DFT results

crystal & symmetry & method & remark & result \\
\hline
SnO$_2$-Ga$_2$O$_3$-ZnO glass (molar ratio 64:16.3:19.8) & - & r²SCAN+rVV10 & a learned potential made the glass & density ρ 6.241 g/cm3; Young's modulus of elasticity 122.696 GPa; mean cation coordination number 5.359; bond length averaged over all bonds 2.020 Å; formation energy per atom (E$_{form}$) -1.800 eV per atom \\
amorphous As16Sn13Se71 & - & r²SCAN+rVV10 & a learned potential made the glass & density ρ 4.591 g/cm3; Young's modulus of elasticity 16.567 GPa; mean coordination number ⟨r⟩ 2.507; bond length averaged over all bonds 2.485 Å; formation energy per atom (E$_{form}$) -0.112 eV per atom \\
orthorhombic Cu(OH)Br & Pbca & r²SCAN+rVV10 & - & density ρ 4.54 g/cm3; formation energy with respect to competing phases 8 meV atom⁻¹; atomisation energy per atom 3.45 eV per atom \\
orthorhombic MnGe & Pnma & DFT (r2SCAN) & - & density ρ 7.40 g/cm3; atomisation energy per atom 3.52 eV per atom \\
cubic AgIn$_2$ & Fm-3m & DFT (r2SCAN) & - & density ρ 7.74 g/cm3; formation energy with respect to competing phases -20 meV atom⁻¹; atomisation energy per atom 2.62 eV per atom; density of states at the Fermi level 0.34 per eV per atom \\
tetragonal AuGaS$_2$ & I-42m & DFT (r2SCAN) & - & density ρ 5.747 g/cm3; average nearest-neighbour interatomic distance 2.309 Å; unit cell dimension a 5.388 Å; c-axis lattice parameter 13.17 Å; average nearest-neighbor distance around S (CN = 3) 2.342 Å \\
cubic U$_4$Os$_7$B$_6$ & Im-3m & DFT (r2SCAN) & - & density ρ 16.63 g/cm3; formation energy with respect to competing phases 196 meV atom⁻¹; atomisation energy per atom 7.04 eV per atom; density of states at the Fermi level 0.36 per eV per atom \\
tetragonal RuSn$_2$ & I4/mcm & DFT (PBEsol) & - & density ρ 9.75 g/cm3; formation energy with respect to competing phases 49 meV atom⁻¹; density of states at the Fermi level 0.61 per eV per atom \\